DFT results

* Cu (111)–SiO2 (001) (α-cristobalite type) interface: r2SCAN+rVV10 with HSE06 band edges n-type Schottky barrier 3.47 eV; vs observed: Cu on SiO2 (amorphous): Schottky barrier for electrons 3.75 eV (film, MOS capacitance-voltage)
* AlCrGa2Rh4 (P4/mmm): r²SCAN electronic DOS in a window of about ±0.4 eV centered on the Fermi energy 0.454 states/eV per atom, maximum spin magnetic moment on a single atom 3.124 μB
* C8H2Cu2N12O (C2/c): r2SCAN+rVV10 electron effective mass for density of states calculations 7.1 m_e, electron effective density of states (Nc) at 300 K 4.7e+20 cm^-3, separation between the lowest conduction band and the next one of the same spin 0.00 eV, opposite-spin CB edge relative to the overall CB minimum 3.22 eV, effective mass of holes 3.8 m_e, hole density-of-states effective mass 5.3 m_e
* a-Si18C82 (at.%, ρ = 2.303 g/cm³): r2SCAN+rVV10 (remark: a learned potential made the glass; this method failed its lab check; its conductivities tend to be low) Allen–Feldman κ at 600 K 1.64 W/(m·K)
* BiInLi2Te4 (P2/m): AM05 V/N 28 Å^3/atom
* Ag2Cu2Pd5Sn3 (Imm2), under uniaxial strain of -1.2% in the [001] direction: r²SCAN electronic DOS in a window of about ±0.4 eV centered on the Fermi energy 0.366 states/eV per atom, elastic strain energy 0.295 meV atom⁻¹, σ (uniaxial, tension positive) -0.432 GPa
* (20-1)-oriented B4Dy4F2O11 surface (C2/c), BOF-terminated, with O beneath, from the bulk band edges: r²SCAN (remark: 4f levels left out) surface electron affinity 1.5 eV
* AgGe4Te5 (I4/mmm): r2SCAN+rVV10 silver electric field gradient (Vzz) 1.42 ×10²¹ V/m², asymmetry parameter η of the Ag EFG tensor 0.00
* Ca6F2IN3 (P-3m1): r²SCAN Bader volume averaged over Ca sites 13.2 Å^3, Bader volume averaged over N sites 20.8 Å^3, Bader volume averaged over I sites 37.2 Å^3, Bader volume averaged over F sites 16.7 Å^3
* P42/nmc ZrO2(100) on I-4 Cu2ZnSnS4(100): r2SCAN+rVV10 with HSE06 band edges valence band offset Ev(ZrO2) − Ev(Cu2ZnSnS4) -3.00 eV, conduction band offset Ec(ZrO2) − Ec(Cu2ZnSnS4) 1.36 eV
* La4Pd3Si (Pmm2): r²SCAN G-modulus 17.3 GPa, modulus of elasticity 47.7 GPa, negative ratio of transverse to axial strain 0.38, density ρ 7.21 g/cm3, incompressibility K 66.4 GPa, Ranganathan–Ostoja-Starzewski anisotropy index 0.66
* BaAg2SiSeS3 (P1): r²SCAN energy above the convex hull 6 meV atom⁻¹, cohesive energy 4.01 eV per atom, density ρ 4.81 g/cm3